DFT results

| crystal | space group | system | theory | result |
|---|---|---|---|---|
| monoclinic C10H11Cl5N2Re | P2_1/m, No. 11 | - | r²SCAN+rVV10 | absolute local spin moment on Re including SOC 1.51 μB |
| triclinic Cd2B2O5 | P-1, No. 2 | point defect C_O, site 2i at 0.27 0.7 0.06 | hybrid DFT (HSE06) | double acceptor level (-1/-2) above Ev 4.00 eV; double acceptor level (-1/-2) below Ec 0.36 eV |